{"compound": "orthorhombic bismuth metasilicate", "space_group": "Cmc21", "system": "As atom occupying a Si lattice site (AsSi)", "method": "HSE06 hybrid DFT", "(1+/1-) thermodynamic transition level above the valence band edge [eV]": 2.54, "(1+/1-) thermodynamic transition level below the conduction band edge [eV]": 1.48}
{"compound": "BiO6ScSr2", "space_group": "P21/c", "system": "Sn atom occupying a Bi lattice site (SnBi)", "method": "HSE06 hybrid DFT", "(2+/1+) thermodynamic transition level above the valence band edge [eV]": 0.07, "(2+/1+) thermodynamic transition level below the conduction band edge [eV]": 3.64, "(1+/1-) thermodynamic transition level above the valence band edge [eV]": 0.83, "(1+/1-) thermodynamic transition level below the conduction band edge [eV]": 2.87}
{"compound": "BeCd3S4", "space_group": "I-42m", "system": "Cl atom occupying a S lattice site (ClS)", "method": "r2SCAN with HSE06 band edges", "(1+/0) thermodynamic transition level above the valence band edge [eV]": 2.67, "(1+/0) thermodynamic transition level below the conduction band edge [eV]": 0.04}
{"compound": "zinc hexafluorostannate", "space_group": "R-3", "system": "O atom occupying a F lattice site (OF)", "method": "r2SCAN with HSE06 band edges", "(0/1-) thermodynamic transition level above the valence band edge [eV]": 4.00, "(0/1-) thermodynamic transition level below the conduction band edge [eV]": 2.35}
{"compound": "magnesium orthogermanate", "space_group": "Imma", "system": "Al atom occupying a Ge lattice site (AlGe)", "method": "HSE06 hybrid DFT", "remark": "further charges may be stable", "(0/1-) thermodynamic transition level above the valence band edge [eV]": 1.00, "(0/1-) thermodynamic transition level below the conduction band edge [eV]": 3.92}
{"compound": "ScNbO4", "space_group": "Pnc2", "system": "interstitial Nb", "method": "DD-RSH-CAM", "remark": "further charges may be stable", "(1+/0) thermodynamic transition level above the valence band edge [eV]": 4.61, "(1+/0) thermodynamic transition level below the conduction band edge [eV]": 1.30, "(0/1-) thermodynamic transition level above the valence band edge [eV]": 5.26, "(0/1-) thermodynamic transition level below the conduction band edge [eV]": 0.65}
{"compound": "Sr4SeS3", "space_group": "C2/m", "system": "Se vacancy", "method": "r2SCAN+rVV10 with HSE06 band edges", "remark": "further charges may be stable", "(2+/1+) thermodynamic transition level above the valence band edge [eV]": 1.49, "(2+/1+) thermodynamic transition level below the conduction band edge [eV]": 1.79, "(1+/0) thermodynamic transition level above the valence band edge [eV]": 2.76, "(1+/0) thermodynamic transition level below the conduction band edge [eV]": 0.51}
{"compound": "Bi4P6Se18", "space_group": "P-1", "system": "Sb atom occupying a Se lattice site (SbSe), on the 2i (0.39, 0.83, 0.93) site", "method": "r2SCAN+rVV10 with HSE06 band edges", "remark": "further charges may be stable", "(3+/1+) thermodynamic transition level above the valence band edge [eV]": 0.54, "(3+/1+) thermodynamic transition level below the conduction band edge [eV]": 1.50, "(1+/1-) thermodynamic transition level above the valence band edge [eV]": 0.99, "(1+/1-) thermodynamic transition level below the conduction band edge [eV]": 1.05}
{"compound": "SnTe3O8", "space_group": "Ia-3", "system": "Te on Sn's site", "method": "HSE06 hybrid DFT", "remark": "further charges may be stable", "(2+/0) thermodynamic transition level above the valence band edge [eV]": 2.31, "(2+/0) thermodynamic transition level below the conduction band edge [eV]": 2.34}
{"compound": "Ba2S4Ti", "space_group": "Pnma", "system": "Ta atom occupying a Ti lattice site (TaTi)", "method": "r2SCAN+rVV10 with HSE06 band edges", "remark": "further charges may be stable", "(1+/0) thermodynamic transition level above the valence band edge [eV]": 2.61, "(1+/0) thermodynamic transition level below the conduction band edge [eV]": 0.35}
{"compound": "Cu2SSe3SnZn", "space_group": "P1", "system": "Mg atom occupying a Cu lattice site (MgCu), 1a (0, 0, 0)", "method": "r2SCAN with HSE06 band edges", "(1+/0) thermodynamic transition level above the valence band edge [eV]": 0.90, "(1+/0) thermodynamic transition level below the conduction band edge [eV]": 0.01}
{"compound": "SnGeO4", "space_group": "I41md", "system": "F on O's site, site 8b at 0 0.19 0.73", "method": "r2SCAN with HSE06 band edges", "remark": "further charges may be stable", "(1+/0) thermodynamic transition level above the valence band edge [eV]": 3.04, "(1+/0) thermodynamic transition level below the conduction band edge [eV]": 0.01}